We ran DFT-PBE on U2GeN2 in I4/mmm and found that its net magnetic moment is 0.41 μB/atom.
When CeTi2O6 in C2/m is calculated with r2SCAN+rVV10, the net magnetic moment is 0.00 μB/atom.
We ran DFT-r2SCAN on Si (elemental silicon) in Im-3m and found that its net magnetic moment is 0.00 μB/atom.
When LiYB4 in Cmmm is calculated with DFT-r2SCAN, the net magnetic moment is 0.00 μB/atom.
We ran r2SCAN+rVV10 on Ni3S2Br2 in P63mc and found that its net magnetic moment is 0.00 μB/atom.
We ran r2SCAN+D4 on P2Cl4 (tetrachlorodiphosphine) in P-1 and found that its net magnetic moment is 0.00 μB/atom.
When Pb4Se3Cl2 in P-3m1 is calculated with r2SCAN+rVV10, the net magnetic moment is 0.00 μB/atom.
We ran r2SCAN+rVV10 on AlH8PO8 in I-4c2 and found that its net magnetic moment is 0.00 μB/atom.
When 3R-silver gallate is calculated with r2SCAN+rVV10, the net magnetic moment is 0.00 μB/atom.
When TbMnWO6 in Pna2_1 is calculated with r2SCAN+U (remark: 4f moments left out), the net magnetic moment is 0.44 μB/atom.
When UO2(SO4) (uranyl sulphate) in P2_1/c is calculated with HSE06+D3, the net magnetic moment is 0.00 μB/atom.
We ran DFT-HSE06 on NaLaO(OH)2 in P-1 and found that its net magnetic moment is 0.00 μB/atom.